Calculated properties

Calculations on ScMnZnS4 (Imma, #74) with r2SCAN yield a F_vib(50 K) of 39 meV per atom, a F_vib(100 K) of 36 meV per atom, a F_vib(200 K) of 21 meV per atom, a F_vib(298 K) of -4 meV per atom, a F_vib(600 K) of -122 meV per atom and a F_vib(1000 K) of -337 meV per atom.
Calculations on CdO (F-43m, #216) with r2SCAN yield a F_vib(50 K) of 47 meV per atom, a F_vib(100 K) of 43 meV per atom, a F_vib(200 K) of 26 meV per atom, a F_vib(298 K) of 0.0 meV per atom, a F_vib(600 K) of -119 meV per atom and a F_vib(1000 K) of -333 meV per atom.